Calculations on AsBaFe2N2 (#11) with r²SCAN yield a mean Bader basin volume V_Bader of Ba of 26.3 Å³, a mean Bader basin volume V_Bader of Fe of 10.7 Å³, a mean Bader basin volume V_Bader of As of 28.1 Å³ and a mean Bader basin volume V_Bader of N of 16.5 Å³. With r²SCAN, we obtain for GdO3V (#62) a largest site-resolved magnetic moment of 6.84 Bohr magnetons, a saturation magnetization of 1.02 T and an energy by which FM order is favored over the best competing order of -26.1 meV per magnetic atom. Calculations on Y2Pd3AgAl4 (P-4m2) with r²SCAN yield an Y 4d PDOS per atom integrated over occupied states of 1.9, an occupied Y 4d band center relative to the Fermi level of -2.12 eV, a Pd 4d PDOS per atom integrated over occupied states of 9.3, an occupied Pd 4d band center relative to the Fermi level of -3.70 eV, an Ag 4d PDOS per atom integrated over occupied states of 9.7 and an occupied Ag 4d band center relative to the Fermi level of -5.70 eV. With GGA-PBEsol, we obtain for AsInO4 (#63) (remark: without LO-TO splitting) a maximum zone-center phonon frequency (no LO-TO splitting) of 871 cm⁻¹. Calculations on a magnesium dopant on a silver site in AgBi2FO3 (#11) (1 in 4) with r²SCAN yield an energy of substitution of -2.79 eV. With r²SCAN, we obtain for GaP3Si (#62) an interband imaginary permittivity ε″ at 0.5 eV of 0.02, an interband imaginary permittivity ε″ at 0.75 eV of 0.01, an interband imaginary permittivity ε″ at 1 eV of 0.30, an interband imaginary permittivity ε″ at 1.25 eV of 1.3, an interband imaginary permittivity ε″ at 1.5 eV of 3.9 and an interband imaginary permittivity ε″ at 2 eV of 7.7. Calculations on CdGaSbSe (#160) with r²SCAN+rVV10 yield a max. phonon frequency of 247 cm⁻¹, a highest LO phonon frequency at Γ of 247 cm⁻¹, an average phonon frequency ⟨ω⟩ of 136 cm⁻¹, a Debye temperature Θ_D based on the mean phonon frequency ⟨ω⟩ of 260 K, a largest phonon DOS gap of 10 cm⁻¹ and a phonon zero-point energy E_ZP of 25.2 meV atom⁻¹. Calculations on AlLi4O6Tc (#5) with r²SCAN yield a V/N of 8.6 Å³ per atom. With r²SCAN+U, we obtain for Fe4Ti2O9 (P-1) a magnetization M of 0.53 μ_B/atom. Calculations on the Pd(3d) photoemission peak of P7Pd12Sr2 (#147) (reference: palladium, in space group 225) with r²SCAN yield a Fermi-level-referenced binding energy (BE) of 336.56 eV, a core-electron binding energy shift (ΔCEBE) of 1.48 eV, an initial-state BE shift of 0.98 eV and a final-state contribution to the CLS of 0.50 eV. With PET-MAD-S 1.6 (machine-learned potential), we obtain for Pt2ScZn (#225) (remark: doubtful: the cell is unstable against strain in DFT) a second-order elastic constant C11 of 80.29 GPa, a second-order elastic constant C12 of 170.3 GPa and a second-order elastic constant C44 of 52.75 GPa. Calculations on NiRhTi4 (#123) with r²SCAN yield an average net Bader charge per Ni atom of -1.43 e and an average net Bader charge per Rh atom of -1.60 e.